DFT results

Formula & Symmetry & System & Theory & Remark & Result \\
\hline
monoclinic zirconium oxide & - & - & r2SCAN meta-GGA & - & average distance from the Zr site to its 7 nearest neighbors 2.162 Å \\
AlFe$_2$Sb & P-3m1 & - & r2SCAN+rVV10 & - & density ρ 6.41 g/cm^3; energy above the convex hull of competing phases 29 meV atom⁻¹; cohesive energy per atom 4.23 eV/atom \\
ordered YSc$_{0.5}$In$_{0.5}$N$_2$ & Cmmm & at a pressure of 2 GPa & PET-MAD-S 1.6+D3(BJ) (machine-learned potential) & - & atomic volume 13.1 Å³ per atom \\
Sr4RhO6 & R-3c & - & r2SCAN meta-GGA & - & lattice vibrational free energy at 50 K 50 meV atom⁻¹; lattice vibrational free energy at 100 K 48 meV atom⁻¹; lattice vibrational free energy at 200 K 37 meV atom⁻¹; lattice vibrational free energy at 298 K 16 meV atom⁻¹; lattice vibrational free energy at 600 K -87 meV atom⁻¹; lattice vibrational free energy at 1000 K -280 meV atom⁻¹ \\
AlTiSe & P4/nmm & - & RPA@r2SCAN & doubtful: it includes the strain energy of another functional's geometry & ΔE$_f$ -0.71 eV/atom \\
Al$_8$Fe$_4$Zr & I4/mmm & - & r2SCAN meta-GGA & - & lattice vibrational free energy at 50 K 48 meV atom⁻¹; lattice vibrational free energy at 100 K 47 meV atom⁻¹; lattice vibrational free energy at 200 K 37 meV atom⁻¹; lattice vibrational free energy at 298 K 18 meV atom⁻¹; lattice vibrational free energy at 600 K -81 meV atom⁻¹; lattice vibrational free energy at 1000 K -270 meV atom⁻¹ \\
MgC2 & P42/mnm & +0.8% biaxial strain in the (001) plane & HSE06+BSE & - & E$_B$ of the lowest-lying direct exciton 0.451 eV; optical reflectivity at a wavelength of 589 nm 12.61 %; refractive index at 589 nm 2.101 \\
RuIrO4 & I41md & (110) surface, ending in 2 O over RuIr & r2SCAN meta-GGA & - & vertical relaxation of surface oxygen (negative towards the centre of the slab) 0.06 Å \\